DFT results

tetragonal molybdenum(IV) oxide / r2SCAN+U / total spin moment per formula unit 2.00 μB
tetragonal intermetallic CePdGa₆ (P4/mmm) / MS2 / total magnetic moment per formula unit 0.71 μB
cubic intermetallic MgTm (Pm-3m) / PBEsol+SOC (remark: other calculations of this phase find no net moment) / M_tot per f.u. 1.09 μ_B
triclinic yttrium magnesium vanadium oxide YMg₃V₄O₁₂ (P1) / r2SCAN / total magnetic moment 3.0 μB per formula unit
tetragonal manganese aluminum germanide Mn₅Al₂Ge (I4/mmm) / r2SCAN / magnetic moment 0.00 μB/formula unit
orthorhombic AmIBr (Pnma) / r2SCAN+rVV10 / total magnetic moment 7.00 μB per formula unit
triclinic lithium iridium oxide Li₄IrO₅ (P-1) / r2SCAN / total spin moment 0.00 μB per formula unit
orthorhombic copper indium sulfide Cu₂InS₃ (Fdd2) / r2SCAN+rVV10 / total spin moment per formula unit 0.00 μB